DFT results

| Compound | Symmetry | Functional | Remark | net magnetic moment [μB per formula unit] |
|---|---|---|---|---|
| rhombohedral B₂MgO₄ | R3̄, no. 148 | DFT (r2SCAN) | - | 0.00 |
| zinc-blende FeO | F-43m | hybrid DFT (HSE06) | not the ground state | 4.05 |
| cubic FeGeW | F4̄3m, no. 216 | r²SCAN+rVV10 | - | 0.00 |
| tetragonal Ga₂LaTi₂ | I4/mmm, no. 139 | hybrid DFT (HSE06) | another spin order may be lower | 2.76 |
| hexagonal Fe₂InSb | P6̄m2, no. 187 | DFT (PBEsol) | another spin order may be lower | 4.05 |
| K2Zn2HfSeS4 | C2/c | DFT (r2SCAN) | - | 0.00 |
| SiBr2 | Cmcm | r²SCAN+D4 | - | 0.00 |
| orthorhombic B₂O₄Sr | Pbcn, no. 60 | hybrid DFT (HSE06) | - | 0.00 |
| CaMnO3 | Pnma | DFT (r2SCAN) | not the ground state | 3.00 |
| tetragonal CoCu₂ | I4/mmm, no. 139 | DFT (PBEsol) | another spin order may be lower | 1.58 |
| monoclinic Ag₃BiSe₄ | C2/m, no. 12 | r²SCAN+rVV10 | - | 0.00 |
| rhombohedral CoNiO₃ | R3c, no. 161 | DFT (PBE) | - | 0.99 |
| tetragonal Fe₂TaV | P4/mmm, no. 123 | DFT (PBEsol) | - | 0.41 |
| cubic In₃Li₂O₈Sb | P4₃32, no. 212 | DFT (r2SCAN) | - | 0.00 |
| monoclinic As₄Cr | C2/c, no. 15 | DFT (r2SCAN) | - | 0.00 |
| tetragonal CaIrZn₃ | P4/nmm, no. 129 | DFT (r2SCAN) | - | 0.00 |
| tetragonal O₆Ta₂Ti | P4₂/mnm, no. 136 | r²SCAN+U | - | 0.00 |
| hexagonal TeZr₂ | P6₃/mmc, no. 194 | DFT (r2SCAN) | - | 0.00 |
| orthorhombic HgNa₂Pb | Cmcm, no. 63 | r²SCAN+rVV10 | - | 0.00 |
| monoclinic Nb₂O₅ | P2₁/c, no. 14 | DFT (r2SCAN) | - | 0.00 |
| Pd5TlGe | P4/mmm | DFT (r2SCAN) | - | 0.00 |
| BaNbMnP2 | I-4m2 | DFT (PBE) | another spin order may be lower | 2.09 |
| MnRu3Co | I4mm | DFT (PBEsol) | not the ground state | 0.65 |
| Sr2Ni9B6 | R-3c | DFT (r2SCAN) | - | 0.00 |